Simulation summary

crystal; symmetry; functional; remark; result
β-cristobalite SiO2; I-42d; non-SCC DFTB (tight binding); -; "volume of the unit cell 169.0 Å³; number of atoms in the cell 12; volume per atom 14.08 Å³"
S3SnZn; R3c, rhombohedral; GGA-PBE; -; volume of the conventional unit cell (hexagonal axes, 30 atoms) 620.6 Å³
Al2CoPt; P4/mmm, tetragonal; PET-OMat-S (machine-learned potential); -; "cell volume 52.97 Å³; number of formula units Z 1"
C2NbTi3Tl2; P3m1, trigonal; r2SCAN+rVV10; -; cell volume (Z = 1) 122.2 Å³
AlGa2O6Sc; R3, rhombohedral; MACE-MPA-0 (machine-learned potential); -; "cell volume (hexagonal axes) 304.4 Å³; number of atoms in the cell 30"
Ni3SbSn2; Cmcm, orthorhombic; r²SCAN; -; "conventional cell volume 407.6 Å³; number of atoms in the cell 24"
Ba2Ca2OP2; I4/mmm, tetragonal; PET-OMAD-S (machine-learned potential); -; "conventional cell volume 349.2 Å³; number of atoms in the cell 14"
Al2Ga2PAs3; Cm; GFN1-xTB (tight binding); -; "cell volume V 359.7 Å³; number of formula units Z 2"
CoAg; P21/m; EAM (force field); doubtful; "unit cell volume (4 atoms) 57.21 Å³; volume per atom 14.30 Å³"
Al3GaIn2P6; P3m1, trigonal; PET-OMat-S (machine-learned potential); -; unit-cell volume (12 atoms) 271.6 Å³
K3NaH4; Pm-3m; PBEsol+D3; -; "volume of the unit cell 158.5 Å³; number of formula units Z 1"
AlCoMoW; F-43m, cubic; r²SCAN; -; volume of the conventional unit cell (Z = 4) 222.9 Å³
Ag2Co3Mo3; Pmm2, orthorhombic; HSE; doubtful; "unit cell volume 120.4 Å³; number of formula units Z 1; volume per atom 15.04 Å³"
Cu2Mo; P6/mmm, hexagonal; r²SCAN; -; "volume of the conventional unit cell 38.30 Å³; number of atoms in the cell 3"
wurtzite-derived N2SiZn; -; GGA-PBEsol; -; "unit cell volume 164.0 Å³; number of atoms in the cell 16"
Ga3Ni2; P-3m1, trigonal; PET-OMat-S (machine-learned potential); -; cell volume (5 atoms) 70.46 Å³
Na2CdSiSeS3; Cm; AM05; -; "unit cell volume 345.0 Å³; number of formula units Z 2"
O4TiW; Pmn21, orthorhombic; CHGNet 0.3.0 (machine-learned potential); doubtful: it relaxed to a cell whose proportions differ from the given one's by over 8%; conventional cell volume (12 atoms) 138.4 Å³
CoF4Tl; P4/nmm, tetragonal; r2SCAN+U; -; "volume of the unit cell (12 atoms) 190.4 Å³; volume per atom 15.87 Å³"
Fe2O4Si; Fmm2, orthorhombic; DFT-LDA; -; cell volume V (Z = 4) 301.6 Å³
Ru5TiW4; P4/mmm, tetragonal; r²SCAN; -; "cell volume (10 atoms) 147.3 Å³; volume per atom 14.73 Å³"
rock salt InP; Fm-3m, cubic; BEEF-vdW; -; "volume of the conventional unit cell 172.5 Å³; number of formula units Z 4; volume per atom 21.56 Å³"
ZrNb2AlC2; R-3m; r²SCAN; -; "unit cell volume (hexagonal axes) 509.0 Å³; number of atoms in the cell 36"
hexagonal-diamond Ge; P63/mmc; DFT-LDA; -; "volume of the conventional unit cell 87.27 Å³; number of atoms in the cell 4; volume per atom 21.82 Å³"